compound & symmetry & method & result \\
\hline
MgRhGe & P4/nmm & r2SCAN & elastic modulus c$_{11}$ 179 GPa; elastic modulus c$_{12}$ 80.3 GPa; elastic modulus c$_{13}$ 67.8 GPa; elastic modulus c$_{33}$ 174 GPa; elastic modulus c$_{44}$ 29.0 GPa; elastic modulus c$_{66}$ 88.6 GPa \\
stranskiite (CuZn$_{2}$(AsO$_{4}$)$_{2}$) & - & r2SCAN & elastic modulus c$_{45}$ -7.6 GPa; elastic modulus c$_{46}$ 5.4 GPa; elastic modulus c$_{56}$ -6.8 GPa \\
Nb2MoZn & P4/mmm & r2SCAN & elastic modulus c$_{11}$ 308 GPa; elastic modulus c$_{12}$ 136 GPa; elastic modulus c$_{13}$ 134 GPa; elastic modulus c$_{33}$ 242 GPa; elastic modulus c$_{44}$ 77.1 GPa; elastic modulus c$_{66}$ 89.3 GPa \\
SrCa2Zn2 & Cmmm & r2SCAN & elastic modulus c$_{44}$ 16.7 GPa; elastic modulus c$_{55}$ 22.3 GPa; elastic modulus c$_{66}$ 17.6 GPa \\
Cd1 Ge2 Na2 S6 & Cc & r2SCAN & elastic modulus c$_{11}$ 32.9 GPa; elastic modulus c$_{12}$ 19.9 GPa; elastic modulus c$_{13}$ 14.1 GPa; elastic modulus c$_{22}$ 47.4 GPa; elastic modulus c$_{23}$ 18.8 GPa; elastic modulus c$_{33}$ 53.0 GPa \\
Mo2 O4 Zn1 & P1 & r²SCAN+U & elastic modulus c$_{44}$ 54.2 GPa; elastic modulus c$_{55}$ 49.8 GPa; elastic modulus c$_{66}$ 44.4 GPa; elastic modulus c$_{14}$ -4.1 GPa; elastic modulus c$_{15}$ 1.0 GPa; elastic modulus c$_{16}$ -4.6 GPa \\
Ba1 Hf2 O7 Zn2 & I4/mmm & r2SCAN & elastic modulus c$_{11}$ 276 GPa; elastic modulus c$_{12}$ 193 GPa; elastic modulus c$_{13}$ 101 GPa; elastic modulus c$_{33}$ 213 GPa; elastic modulus c$_{44}$ 79.4 GPa; elastic modulus c$_{66}$ 91.6 GPa \\
Ag1 Al3 Ga4 & C2/m & r2SCAN & elastic modulus c$_{46}$ -9.3 GPa \\
diantimony trisulfide (Sb$_{2}$S$_{3}$) & R$\bar{3}$m & r²SCAN+rVV10 & elastic modulus c$_{11}$ 101 GPa; elastic modulus c$_{12}$ 31.2 GPa; elastic modulus c$_{13}$ 18.3 GPa; elastic modulus c$_{33}$ 37.7 GPa; elastic modulus c$_{44}$ 17.0 GPa; elastic modulus c$_{14}$ -8.0 GPa \\
Cs4 O13 U2 V2 & Pmmn & r2SCAN & elastic modulus c$_{11}$ 83.0 GPa; elastic modulus c$_{12}$ 26.4 GPa; elastic modulus c$_{13}$ 20.0 GPa; elastic modulus c$_{22}$ 65.4 GPa; elastic modulus c$_{23}$ 19.4 GPa; elastic modulus c$_{33}$ 41.0 GPa \\
Au2 Sb1 & C2/m & r2SCAN & elastic modulus c$_{11}$ 110 GPa; elastic modulus c$_{12}$ 103 GPa; elastic modulus c$_{13}$ 82.1 GPa; elastic modulus c$_{22}$ 124 GPa; elastic modulus c$_{23}$ 78.2 GPa; elastic modulus c$_{33}$ 105 GPa \\
Ga2 Zr1 & Cmmm & r2SCAN & elastic modulus c$_{11}$ 204 GPa; elastic modulus c$_{12}$ 62.6 GPa; elastic modulus c$_{13}$ 75.1 GPa; elastic modulus c$_{22}$ 182 GPa; elastic modulus c$_{23}$ 64.5 GPa; elastic modulus c$_{33}$ 193 GPa \\
F1 O2 Ru1 & Pnna & r2SCAN & elastic modulus c$_{11}$ 211 GPa; elastic modulus c$_{12}$ 24.1 GPa; elastic modulus c$_{13}$ 71.4 GPa; elastic modulus c$_{22}$ 42.2 GPa; elastic modulus c$_{23}$ 27.1 GPa; elastic modulus c$_{33}$ 109 GPa \\
As1 Rh1 Y1 & P$\bar{6}$2m & r2SCAN & elastic modulus c$_{11}$ 183 GPa; elastic modulus c$_{12}$ 86.9 GPa; elastic modulus c$_{13}$ 117 GPa; elastic modulus c$_{33}$ 214 GPa; elastic modulus c$_{44}$ 72.5 GPa \\
CaAuGa2 & Cmcm & r2SCAN & elastic modulus c$_{44}$ 49.9 GPa; elastic modulus c$_{55}$ 60.5 GPa; elastic modulus c$_{66}$ 37.1 GPa \\
Au1 Mn1 Sb1 & F$\bar{4}$3m & r2SCAN & elastic modulus c$_{11}$ 104 GPa; elastic modulus c$_{12}$ 78.9 GPa; elastic modulus c$_{44}$ 33.6 GPa \\
Al3 Ca2 Ni2 & C2/m & r2SCAN & elastic modulus c$_{44}$ 80.8 GPa; elastic modulus c$_{55}$ 36.6 GPa; elastic modulus c$_{66}$ 38.1 GPa; elastic modulus c$_{15}$ -11.1 GPa; elastic modulus c$_{25}$ -0.8 GPa; elastic modulus c$_{35}$ 27.6 GPa \\
Ba7 Cl2 H12 & P$\bar{6}$ & r2SCAN & elastic modulus c$_{11}$ 57.5 GPa; elastic modulus c$_{12}$ 19.1 GPa; elastic modulus c$_{13}$ 19.6 GPa; elastic modulus c$_{33}$ 64.9 GPa; elastic modulus c$_{44}$ 21.1 GPa \\
Mn4 P4 Ti3 & Immm & r2SCAN & elastic modulus c$_{11}$ 251 GPa; elastic modulus c$_{12}$ 85.5 GPa; elastic modulus c$_{13}$ 85.8 GPa; elastic modulus c$_{22}$ 238 GPa; elastic modulus c$_{23}$ 38.2 GPa; elastic modulus c$_{33}$ 247 GPa \\
FePd4In & C2/m & r2SCAN & elastic modulus c$_{11}$ 251 GPa; elastic modulus c$_{12}$ 144 GPa; elastic modulus c$_{13}$ 94.9 GPa; elastic modulus c$_{22}$ 214 GPa; elastic modulus c$_{23}$ 134 GPa; elastic modulus c$_{33}$ 258 GPa \\
Al1 Hf1 Ir1 Mg1 & F$\bar{4}$3m & r2SCAN & elastic modulus c$_{11}$ 205 GPa; elastic modulus c$_{12}$ 134 GPa; elastic modulus c$_{44}$ 115 GPa \\
L21 Fe$_{2}$CrAl & - & r2SCAN & elastic modulus c$_{11}$ 196 GPa; elastic modulus c$_{12}$ 101 GPa; elastic modulus c$_{44}$ 119 GPa \\
As1 Hg1 P1 & P$\bar{1}$ & r²SCAN+rVV10 & elastic modulus c$_{45}$ 5.3 GPa; elastic modulus c$_{46}$ -0.1 GPa; elastic modulus c$_{56}$ 1.2 GPa \\
BaIn6Sn & P4/mmm & r2SCAN & elastic modulus c$_{11}$ 52.0 GPa; elastic modulus c$_{12}$ 43.6 GPa; elastic modulus c$_{13}$ 25.4 GPa; elastic modulus c$_{33}$ 68.1 GPa; elastic modulus c$_{44}$ 22.1 GPa; elastic modulus c$_{66}$ 7.1 GPa \\
ZnGeF6 & R-3 & r2SCAN & elastic modulus c$_{15}$ -8.4 GPa \\
Ba2 In5 Mg3 & P$\bar{4}$m2 & r2SCAN & elastic modulus c$_{11}$ 71.4 GPa; elastic modulus c$_{12}$ 13.1 GPa; elastic modulus c$_{13}$ 26.7 GPa; elastic modulus c$_{33}$ 66.6 GPa; elastic modulus c$_{44}$ 30.1 GPa; elastic modulus c$_{66}$ 23.7 GPa \\
In6 Pt1 Y1 & P4/mmm & r2SCAN & elastic modulus c$_{11}$ 101 GPa; elastic modulus c$_{12}$ 45.8 GPa; elastic modulus c$_{13}$ 57.7 GPa; elastic modulus c$_{33}$ 95.7 GPa; elastic modulus c$_{44}$ 16.1 GPa; elastic modulus c$_{66}$ 24.1 GPa \\
CaIrO3 & Pnma & r2SCAN & elastic modulus c$_{44}$ 48.7 GPa; elastic modulus c$_{55}$ 104 GPa; elastic modulus c$_{66}$ 80.4 GPa \\
Na2 Nb4 O11 & Cc & r2SCAN & elastic modulus c$_{11}$ 155 GPa; elastic modulus c$_{12}$ 121 GPa; elastic modulus c$_{13}$ 73.6 GPa; elastic modulus c$_{22}$ 297 GPa; elastic modulus c$_{23}$ 74.1 GPa; elastic modulus c$_{33}$ 265 GPa \\
C$_{9}$H$_{9}$N$_{3}$O$_{4}$ & P$\bar{1}$ & r²SCAN+rVV10 & elastic modulus c$_{24}$ -2.3 GPa; elastic modulus c$_{25}$ -2.4 GPa; elastic modulus c$_{26}$ -1.4 GPa; elastic modulus c$_{34}$ 0.4 GPa; elastic modulus c$_{35}$ -11.2 GPa; elastic modulus c$_{36}$ -0.7 GPa \\
Ca2RhPd3Ga4 & P-4m2 & r2SCAN & elastic modulus c$_{11}$ 127 GPa; elastic modulus c$_{12}$ 81.2 GPa; elastic modulus c$_{13}$ 92.0 GPa; elastic modulus c$_{33}$ 131 GPa; elastic modulus c$_{44}$ 29.6 GPa; elastic modulus c$_{66}$ 37.7 GPa \\
ivsite (Na$_{3}$(HSO$_{4}$)(SO$_{4}$)) & - & r2SCAN & elastic modulus c$_{46}$ 0.6 GPa \\